IrNbTa₂ in Ama2
functional: hybrid DFT (HSE06)
unit cell volume (16 atoms): 270.2 Å³

Ta₂Te₃ in C2/m
functional: r²SCAN+rVV10
unit cell volume (Z = 4): 529.4 Å³

Zn₃CdSTe₃ in Amm2
functional: DFT-PBEsol
unit cell volume: 433.2 Å³
number of formula units Z: 2

HfP₂O₆Cl₂ in P3̄m1
functional: r²SCAN+rVV10
conventional cell volume (Z = 1): 172.2 Å³
volume per atom: 15.65 Å³

IrZr₂ in I4/mcm
functional: DFT (r2SCAN)
volume of the conventional unit cell: 244.4 Å³
number of formula units Z: 4

LaIrSi2 in Cmcm
functional: DFT (r2SCAN)
unit cell volume (16 atoms): 311.8 Å³

barium tellurite in P2₁/m
functional: SevenNet-l3i5 (machine-learned potential)
cell volume: 195.8 Å³
number of atoms in the cell: 10

Bi₂Ir in C2/m
functional: DFT (r2SCAN)
volume of the conventional unit cell (Z = 4): 318.3 Å³